crystal & space group & system & method & result \\
\hline
BiInSe₂Te & #160 & ultrathin sheet, 1 layer & PBE+D3(BJ) & computed band gap 0.4 eV \\
K2CdSiTe4 & I-42m & - & r2SCAN+rVV10 & density 4.66 g/cm³; energy above competing phases -30 meV/atom; cohesive energy 3.00 eV/atom \\